compound & space group & system & method & remark & (+1/−1) transition level above the valence band [eV] & (+1/−1) transition level below the conduction band [eV] \\
\hline
Tl2TeO3 & P21/c & Sb on Te's site & r²SCAN+rVV10 with HSE06 band edges & further charges may be stable & 0.96 & 2.13 \\